Calculations on K2MoO4 (C2/m) with PET-MAD-S 1.6 (machine-learned potential) yield a unit-cell volume of 506.2 Å³ and a number of atoms in the cell of 28.

Calculations on LiAg7 (Fm-3m) with PBEsol yield a unit-cell volume of 524.7 Å³ and a number of formula units Z of 4.